Calculated properties

BaHg₂Pb₂ (I4/mmm, no. 139)
functional: GGA-PBEsol
dω/dP of the highest-frequency Γ-point mode: 6.28 cm⁻¹ per GPa
mode Grüneisen parameter γi for the highest zone-centre optical mode: 2.09
pressure coefficient of the highest-frequency Raman mode: 6.28 cm⁻¹ per GPa
smallest zone-centre mode Grüneisen parameter γi (ω > 50 cm⁻¹): 1.73
hydrostatic bulk modulus: 43 GPa
highest zone-centre vibrational wavenumber excluding the longitudinal-optical (LO) shift: 128 cm^-1

PtIn (P6/mmm)
functional: r2SCAN+rVV10
dω/dP of the highest-frequency Γ-point mode: 3.92 cm⁻¹ per GPa
mode Grüneisen parameter γi for the highest zone-centre optical mode: 2.81
pressure coefficient of the highest-frequency Raman mode: 1.25 cm⁻¹ per GPa
smallest zone-centre mode Grüneisen parameter γi (ω > 50 cm⁻¹): -1.36
hydrostatic bulk modulus: 144 GPa
highest zone-centre vibrational wavenumber excluding the longitudinal-optical (LO) shift: 201 cm^-1